Computed values

[vdW-DF-cx] K2O8SSe (No. 1): volume of the conventional unit cell (12 atoms) = 186.0 Å³
[BEEF-vdW] AlS2 (P-1): unit cell volume (Z = 2) = 151.1 Å³
[HSE] In3Al2P3Sb2 (Imm2): volume of the conventional unit cell (20 atoms) = 532.7 Å³
[r2SCAN+rVV10] Ag2CdSnTe4 (I-42m): volume of the conventional unit cell (Z = 2) = 532.8 Å³, volume per atom = 33.30 Å³